Simulation summary

compound & symmetry & case & functional & peak thermoelectric power factor per relaxation time at 300 K [×10¹⁰ W/(m K² s)] & peak thermoelectric power factor per relaxation time at 600 K [×10¹⁰ W/(m K² s)] & peak thermoelectric power factor per relaxation time at 900 K [×10¹⁰ W/(m K² s)] \\
\hline
plumboselite (Pb3O2(SeO3)) & Cmc21 & electrons in the conduction band & HSE06 with spin–orbit coupling & 8.9 & 23 & 33 \\
Ti(PO4)F & C2/c & mobile holes (h⁺) & HSE06 with spin–orbit coupling & 16 & 23 & 28 \\